Simulation summary

Calculations on Ca2Hf3O8 [C2/m] (+0.75% shear strain between [100] and [010]) with DFT (r2SCAN) yield an E_strained − E_unstrained of 0.084 meV atom⁻¹ and a tangential stress of 0.257 GPa.
Calculations on aluminium thiophosphate (AlPS4) [I-4, #82] ((001)-plane biaxial strain: +1.5%) with DFT (LDA) yield an E_strained − E_unstrained of 0.599 meV atom⁻¹ and a ⟨σ∥⟩ (tension positive) of 0.306 GPa.
With DFT (r2SCAN), we obtain for AlInPAs [R3m, #160] ((0001)-plane biaxial strain: +3%, cell clamped out of plane) an E_strained − E_unstrained of 22.50 meV atom⁻¹ and a ⟨σ∥⟩ (tension positive) of 4.658 GPa.
With r2SCAN+D3(BJ)-ATM, we obtain for Ca2SrAs2 [P-3m1, #164] ((0001)-plane biaxial strain: +1.2%) an E_strained − E_unstrained of 2.004 meV atom⁻¹ and a ⟨σ∥⟩ (tension positive) of 0.872 GPa.